Calculated properties

Ta2HfSi6 [C222]
functional: LDA
cell volume V: 261.2 Å³
number of atoms in the cell: 18

LiSbS₂ [P4₁2₁2, No. 92]
functional: r²SCAN+rVV10
cell volume V: 328.2 Å³
number of formula units Z: 4